At the HSE06 level, ZrLiNaSe<sub>3</sub> (space group C2/m) (remark: doubtful: it includes the strain energy of another functional's geometry) shows an E<sub>mix</sub> (ref. Na<sub>2</sub>ZrSe<sub>3</sub> and Li<sub>2</sub>ZrSe<sub>3</sub>, both C2/m) of 4.290 meV/atom.